Simulation summary

At the PET-OMat-S (machine-learned potential) level, GaCuC4N4 (P-43m) shows a cell volume V (10 atoms) of 201.5 Å³.